Simulation summary

compound & space group & theory & reflectance (450 nm) [%] & reflectance (550 nm) [%] & reflectance (633 nm) [%] & reflectance (650 nm) [%] \\
\hline
Ta2Pt9Al & P4/mmm & r²SCAN & 60 & 56 & 55 & 53 \\
Ca$_2$Zn$_2$In & No. 12 & r²SCAN & 54 & 61 & 63 & 63 \\
SrYB₁₂ (strontium yttrium boride) & P4/mmm, #123 & r²SCAN & 28 & 20 & 13 & 12 \\
YSnSi & No. 63 & r²SCAN & 48 & 52 & 52 & 52 \\